DFT results

Calculations on distorted perovskite CaHfS3 (gap: HSE06, wavelength: 365, pitch: 164, height: 292) with an index that was given by hand (remark: with an index that was given by hand) yield an efficiency of a flat lens's zone at 365 nm of 15 %, a film's refractive index n at 365 nm of 3.30 and a film's extinction coefficient k at 365 nm of 0.60.